First-principles data

When Zn$_{3}$TeO$_{6}$ in P2$_{1}$/c, no. 14 is calculated with HSE06, the calculated bandgap is 3.22 eV. When Al$_{3}$RuGe$_{2}$ in Pbcn, no. 60 is calculated with r2SCAN, the calculated bandgap is 0.00 eV. When UPbBa$_{2}$O$_{6}$ in Fm-3m, no. 225 is calculated with HSE06, the calculated bandgap is 2.53 eV. When Ba2Sr3Sb3 in P63/mcm is calculated with HSE06, the calculated bandgap is 0.00 eV.